Computed values

Q: What does HSE06+D3 give for Mn3Si (space group Fm-3m)?
A: The magnetic moment is 3.47 μB/formula unit.

Q: What does r2SCAN+rVV10 give for LaEuTe2 (space group R-3m, #166)?
A: The net magnetic moment is 0.00 μB/formula unit.

Task: estimate the r2SCAN meta-GGA result for Fe6RuAl8 (space group P4/mmm, #123).
Answer: magnetic moment 3.96 μB per formula unit

Q: What does DFT (PBEsol) give for Hg2Mn3S2Te3 (space group R3m, #160) (remark: not the ground state)?
A: The magnetic moment is 14.61 μB per formula unit.

Q: What does r2SCAN meta-GGA give for Li2PtH4 (space group I4/mmm, #139)?
A: The total spin moment is 0.00 μB/formula unit.

Task: estimate the DFT (PBEsol) result for NiPdAl4O8 (space group F-43m, #216).
Answer: net moment 0.15 μB/formula unit

Task: estimate the r2SCAN+rVV10 result for KTbCl4 (space group P4/nbm) (remark: 4f moments left out).
Answer: magnetic moment per formula unit 0.00 μB

Task: estimate the r2SCAN meta-GGA result for ZrGaSb (space group P4/nmm, #129).
Answer: total spin moment 0.00 μB per formula unit

Task: estimate the r2SCAN meta-GGA result for FeCoPt (space group I4mm, #107).
Answer: total spin moment per formula unit 5.44 μB

Task: estimate the MS0 result for TiMnPdCd (space group Pmmm, #47) (remark: doubtful; another spin order may be lower).
Answer: total spin moment per formula unit 1.57 μB

Q: What does r2SCAN+rVV10 give for struvite-(K) (KMgPO4·6H2O)?
A: The magnetic moment is 0.00 μB per formula unit.

Q: What does r2SCAN meta-GGA give for monoclinic Rb2MoO4?
A: The total spin moment per formula unit is 0.00 μB.